Computed values

According to DFT-PBEsol, Co4W3Ta2 (space group P-3m1) (remark: another spin order may be lower) has a magnetic moment of 6.79 μB/formula unit.
According to DFT-r2SCAN, TiPN3 (space group C2/c) has a magnetic moment of 0.00 μB per formula unit.